Computed values

At the r2SCAN level, NaRb2TlI6 (space group R-3, #148) shows a lowest optical phonon at the zone centre (negative if imaginary) of 15.44 cm⁻¹.
According to optB88-vdW, half-Heusler TiPtGe (space group F-43m, #216) has a hole mass (harmonic mean over directions) of 0.651 m_e.